Ca4IrSn (C2/c, monoclinic) / r2SCAN meta-GGA / cell volume: 713.3 Å³ / number of atoms in the cell: 24 / volume per atom: 29.72 Å³
cesium lead tribromide (P4/mbm, tetragonal) / GGA-PBEsol / cell volume V (Z = 2): 392.2 Å³
Ba2TeBr2 (Pnma, orthorhombic) / r2SCAN meta-GGA / volume of the conventional unit cell (20 atoms): 793.4 Å³
lithium osmate (R-3c, rhombohedral) / PET-OMAD-S (machine-learned potential) / cell volume V (hexagonal axes, Z = 6): 291.9 Å³